Simulation summary

[PBE] NaIn2Pb (P4/mmm): unit cell volume = 110.9 Å³, number of formula units Z = 1
[BEEF-vdW] scandium titanium zinc nitride Sc2TiZnN (P4/mmm, #123): unit cell volume = 79.99 Å³, number of formula units Z = 1
[EAM (force field)] Co-Pt-Pd compound Co3Pt2Pd (P4/mmm, #123): unit cell volume = 77.74 Å³, number of atoms in the cell = 6, volume per atom = 12.96 Å³
[r²SCAN] Ba4LaBiSe4 (I4/m): unit cell volume (20 atoms) = 737.4 Å³, volume per atom = 36.87 Å³
[PBE] Ni-Cu compound NiCu7 (Cmmm, #65): unit cell volume (Z = 2) = 190.0 Å³
[PBE] RbBF4 (I41/amd, #141): unit cell volume = 388.1 Å³, number of atoms in the cell = 24
[PET-OMat-S (machine-learned potential)] Hf-Ru-Rh-Ga compound HfRuRhGa (F-43m, #216): unit cell volume (Z = 4) = 247.0 Å³, volume per atom = 15.44 Å³
[r²SCAN] yttrium copper antimonide YCuSb2 (P4/nmm, #129): unit cell volume (Z = 2) = 183.0 Å³
[optB86b-vdW] SnGe2As3 (C2/m, #12): unit cell volume = 597.6 Å³, number of formula units Z = 4, volume per atom = 24.90 Å³
[PBE] indium gallium nitride InGa2N3 (P3m1, #156): unit cell volume (12 atoms) = 158.1 Å³
[PBE] titanium hafnium oxide TiHfO4 (Pmma, #51): unit cell volume = 329.1 Å³, number of atoms in the cell = 12
[TM] Ni5GeGa (P4/mmm, #123): unit cell volume (Z = 1) = 83.37 Å³, volume per atom = 11.91 Å³
[r²SCAN] Ni-Al compound NiAl2 (Fm-3m, #225): unit cell volume = 179.3 Å³, number of formula units Z = 4
[PBEsol] gamma-CuTi: unit cell volume = 55.33 Å³, number of atoms in the cell = 4
[r2SCAN+rVV10] magnesium zinc tin oxide Mg2ZnSn5O8 (Pmm2, #25): unit cell volume (16 atoms) = 262.8 Å³
[r²SCAN] yttrium zinc oxide Y2ZnO4 (C2/m, #12): unit cell volume = 394.0 Å³, number of atoms in the cell = 28, volume per atom = 14.07 Å³